Crystal	Symmetry	Case	Method	Remark	Result
rhombohedral Co₃PdNi₃	R3	Zn_Pd, 1-in-4 replacement	BEEF-vdW	-	density of states within about 0.4 eV of the Fermi level 1.125 states/eV per atom; spin polarisation near the Fermi level -68.27 %; net spin moment of the cell 27.86 μB; largest spin moment on one atom 1.750 μB
hexagonal CsCdP	P6̄m2	-	LDA	without LO-TO splitting	top optical phonon 296 cm⁻¹
monoclinic In₆TeS₃Se₂	Cm	freestanding sheet, 1 ML	rev-vdW-DF2	-	energy of formation -0.44 eV per atom
monoclinic Sr₂Bi₂O₂S₃	C2/m	-	r2SCAN	-	mean on site force constant (Sr) 94 N/m; mean on site force constant (Bi) 166 N/m; mean on site force constant (O) 157 N/m; mean on site force constant (S) 66 N/m
triclinic Ag₄S₃O₃	P1	+2% (100) biaxial strain	evGW0@r2SCAN	doubtful	calculated smallest direct gap 0.539 eV
monoclinic La₅Ta₂O₁₂	C2/m	-	r2SCAN	-	bulk modulus 142 GPa
PtRu3	Pm-3m	-	r2SCAN	-	volume 13.9 Å³ per atom
orthorhombic HgPd₂PtO₆	Cmmm	-	HSE06	-	calculated band gap 0.32 eV
Y3NbO7	P-1	(210) surface, ending in 2 O over O, O, 2 O and O	r2SCAN	-	outer atoms move out from slab middle (O) 0.08 Å
orthorhombic NbNi₃	Pmmn	at 600 kelvin	r2SCAN	metallic, and in good metals electrons carry most of the heat; by r2SCAN, their part is 30 W/(m K) at 300 K; the lattice part leaves out scattering by electrons, so may be too high	lattice thermal conductivity 6.9 W/(m K); isotopically pure lattice thermal conductivity 7.1 W/(m K); lattice thermal conductivity in 100 nm grains 5.9 W/(m K); lattice thermal diffusivity 2.0 mm²/s; isochoric heat capacity 3.38 MJ/(m³ K); heat capacity weighted anharmonic linewidth percent of frequency 1.4
rhombohedral RbSmSe₂	R3̄m	-	r2SCAN+rVV10 and r2SCAN	-	mean longitudinal polar phonon 24 meV
monoclinic U₃NpOs₂	Cm	-	r2SCAN	-	states at the Fermi level per eV per atom of its element (U 6d) 0.23; states at the Fermi level per eV per atom of its element (U 5f) 1.28; states at the Fermi level per eV per atom of its element (Np 6d) 0.19; states at the Fermi level per eV per atom of its element (Np 5f) 1.19; states at the Fermi level per eV per atom of its element (Os 5d) 0.32
Ba2Sr3InAl5	P-6m2	-	r2SCAN	-	reflectance (450 nm) 48 %; reflectance (550 nm) 52 %; reflectance (633 nm) 50 %; reflectance (650 nm) 49 %
tetragonal BiMnIrO₆	P4₂nm	at 300 kelvin	r2SCAN+U	metallic, and in good metals electrons carry most of the heat; the lattice part leaves out scattering by electrons, so may be too high	lattice thermal conductivity 3.5 W/(m K); isotopically pure lattice thermal conductivity 3.5 W/(m K); lattice thermal conductivity in 100 nm grains 2.8 W/(m K); lattice thermal diffusivity 1.3 mm²/s; isochoric heat capacity 2.77 MJ/(m³ K); heat capacity weighted anharmonic linewidth percent of frequency 2.4
P4/mmm PdHg(110) on F-43m CdS(110)	-	-	r2SCAN+rVV10 with HSE06 band edges	this method failed a lab check: a barrier's change between two metals on one substrate	electron barrier 0.35 eV; hole barrier 1.76 eV
hexagonal GeO	P6₃mc	-	r2SCAN+rVV10	-	volume 15.8 Å³ per atom